Crystal & Space group & Theory & Energy above the convex hull [meV/atom] & Atomisation energy per atom [eV atom⁻¹] & Density of states at the Fermi level [per eV per atom] & γ$_{band}$ [mJ/(mol K²)] & Mass per unit volume [g/cc] \\
\hline
V$_{4}$Fe$_{3}$Ru$_{2}$ & No. 164 & r²SCAN & 116 & 5.17 & 0.77 & 16.29 & 8.26 \\